With HSE, we obtain for Ba4P2O [Cmce] a cell volume V (Z = 4) of 887.3 Å³.
With DFT-LDA, we obtain for In₄SbBi₃ [P4̄3m, No. 215] a cell volume of 284.5 Å³ and a number of formula units Z of 1.
With GGA-PBEsol, we obtain for GaInO₃ [R3c, No. 161] a unit-cell volume (hexagonal axes) of 330.0 Å³ and a number of formula units Z of 6.
Calculations on PdZn2 [Cmcm] with r²SCAN yield a cell volume (12 atoms) of 167.4 Å³ and a volume per atom of 13.95 Å³.